Computed values

* NbS (P-6m2): r²SCAN plasma energy ħω_p 6.09 eV, v_F,rms 5.91 ×10⁵ m/s, resistivity–mean free path product (ρλ) 8.23 ×10⁻¹⁶ Ω m², min. plasma freq. 5.50 eV, plasma frequency along the direction where it is highest 7.13 eV, best-axis ρλ 6.30 ×10⁻¹⁶ Ω m²
* PaOsSn (P-62m): r²SCAN C_abs/V of a small sphere in water (400–700 nm) 8.2 μm²/μm³, C_abs/V of a small sphere in water (700–1350 nm) 3.3 μm²/μm³
* Zr4PdCu3 (Pmm2): r²SCAN electric field gradient V_zz at Pd 11.2 ×10²¹ V/m², EFG asymmetry (Pd) 0.45, unsigned quadrupole coupling constant (QCC) of Pd 179 MHz, highest nuclear quadrupole resonance frequency of palladium 51.7 MHz
* NdTbBr5 (P21/m): HSE06 (remark: 4f levels left out) calculated electronic band gap 0.89 eV
* Sr2RhAu3In4 (P-4m2): r²SCAN orbital-resolved DOS at E_F for Sr 4d (eV⁻¹ per Sr atom) 0.43, orbital-resolved DOS at E_F for Rh 4d (eV⁻¹ per Rh atom) 0.98, orbital-resolved DOS at E_F for Au 5d (eV⁻¹ per Au atom) 0.097, orbital-resolved DOS at E_F for In 5s (eV⁻¹ per In atom) 0.054, orbital-resolved DOS at E_F for In 5p (eV⁻¹ per In atom) 0.51
* TiSe on GaN(0001): r2SCAN with HSE06 band edges (remark: this method failed its lab check) electron barrier height 0.19 eV, hole barrier height 2.96 eV
* MnPtF6 (R-3), uniaxial strain ∥ [11-20]: +3%, transverse dimensions constant: AM05 magnetization M 0.00 μ_B/atom
* KNb(PO4)2 (C2/c): r²SCAN E_f -2.56 eV per atom
* C8H18N4O4 (P21/c): r2SCAN+rVV10 shifted to the HSE06 gap n(589 nm) at 6° from c 1.54, RI at 589 nm (almost normal to the bc plane) 1.64, index of refraction along b at a wavelength of 589 nm 1.78
* beta-Ge3N4: BEEF-vdW E_f 0.05 eV per atom; vs experimental value: Ge3N4 (phase not stated): formation enthalpy = -0.101 eV/atom (298 K)
* C32H32CuN2O10 (P-1): r2SCAN+rVV10 E_f -0.32 eV per atom
* Sn3O4 (P42/mbc), C-for-O substitution (C_{O}), Wyckoff position 8h (0.1, 0.62, 0): r2SCAN with HSE06 band edges (remark: further charges may be stable) trap level E_t − E_v (-/2-) 1.41 eV, trap depth E_c − E_t (-/2-) 0.94 eV